Computed values

1. DyAgO₂ (R3̄m): r²SCAN, harmonic, at constant volume r2SCAN harmonic phonon heat capacity at 298 K 83.6 J/(mol K)
2. Al₄PAs₃ (Pm): PET-OMAD-S (machine-learned potential) lowest optical phonon frequency at Γ (imaginary shown as negative) 62.74 cm⁻¹, average linear CTE at 300 K 3.901 10⁻⁶/K, macroscopic Grüneisen parameter at 300 K 0.511, isobaric heat capacity Cp at T = 300 K 174.88 J/(mol K), entropy at 298.15 K 210.80 J/(mol K)
3. CsMn2P2 (I4/mmm): r2SCAN meta-GGA E above hull 0.0 meV/atom, crystal binding energy relative to isolated atoms 3.46 eV atom⁻¹, total density of states (TDOS) at EF 0.76 per eV per atom, bare Sommerfeld coefficient 9.00 mJ/(mol K²), ρ 4.16 g cm⁻³
4. RuAsO4 (I41md): r2SCAN meta-GGA E above hull 40 meV/atom, crystal binding energy relative to isolated atoms 4.60 eV atom⁻¹, total density of states (TDOS) at EF 0.09 per eV per atom, bare Sommerfeld coefficient 1.26 mJ/(mol K²), ρ 6.58 g cm⁻³
5. Hf₂Au₆In (C2/m): r2SCAN meta-GGA E above hull 27 meV/atom, crystal binding energy relative to isolated atoms 4.42 eV atom⁻¹, total density of states (TDOS) at EF 0.24 per eV per atom, bare Sommerfeld coefficient 5.13 mJ/(mol K²), ρ 16.44 g cm⁻³, energy of formation including the spin-orbit interaction -0.484 eV atom⁻¹
6. VFeRhPd (P4mm): r2SCAN meta-GGA E above hull 84 meV/atom, crystal binding energy relative to isolated atoms 4.94 eV atom⁻¹, total density of states (TDOS) at EF 0.46 per eV per atom, bare Sommerfeld coefficient 4.32 mJ/(mol K²), ρ 9.57 g cm⁻³
7. Ru3Pt2 (C2/m): r2SCAN meta-GGA E above hull 63 meV/atom, crystal binding energy relative to isolated atoms 6.02 eV atom⁻¹, total density of states (TDOS) at EF 1.07 per eV per atom, bare Sommerfeld coefficient 12.60 mJ/(mol K²), ρ 16.24 g cm⁻³, energy of formation including the spin-orbit interaction 0.031 eV atom⁻¹
8. TlLaTe₄ (P4/nbm): r²SCAN+rVV10, harmonic, at constant volume r2SCAN harmonic phonon heat capacity at 298 K 147.0 J/(mol K)
9. Ti₅C₂N₃ (Immm), -1.5% biaxial strain parallel to (001): PBEsol+DMFT electronic specific heat coefficient Cel/T 9.43 mJ/(mol K²)
10. ScGaO3 (P63cm): r²SCAN, harmonic, at constant volume r2SCAN harmonic phonon heat capacity at 298 K 93.0 J/(mol K)
11. ZrCoZn₅ (P4/mmm): PBEsol+DMFT electronic specific heat coefficient Cel/T 13.839 mJ/(mol K²)
12. RaSrCu₃AmO₇ (Pmm2): r²SCAN+U total density of states (TDOS) at EF 0.37 per eV per atom, bare Sommerfeld coefficient 11.4 mJ/(mol K²), ρ 8.17 g cm⁻³, energy of formation including the spin-orbit interaction -1.996 eV atom⁻¹, DOS at EF with SOC 0.36 per eV per atom
13. YLuCu₄O₈ (I4̄): PBEsol+DMFT electronic specific heat coefficient Cel/T 39.10 mJ/(mol K²)
14. AgMnSe₂ (R3m): r2SCAN meta-GGA vibrational contribution to the entropy at 50 K 37.6 J/(mol K), vibrational contribution to the entropy at 100 K 80.0 J/(mol K), vibrational contribution to the entropy at 200 K 138.8 J/(mol K), vibrational contribution to the entropy at 298 K 176.4 J/(mol K), vibrational contribution to the entropy at 600 K 245.2 J/(mol K), vibrational contribution to the entropy at 1000 K 295.6 J/(mol K)
15. Sr₂IrAgN (P4/mmm): r2SCAN meta-GGA E above hull 0.0 meV/atom, crystal binding energy relative to isolated atoms 4.26 eV atom⁻¹, total density of states (TDOS) at EF 0.37 per eV per atom, bare Sommerfeld coefficient 4.40 mJ/(mol K²), ρ 7.28 g cm⁻³, energy of formation including the spin-orbit interaction -0.580 eV atom⁻¹
16. LaRhAsF (P4/nmm): PBEsol+DMFT electronic specific heat coefficient Cel/T 5.284 mJ/(mol K²)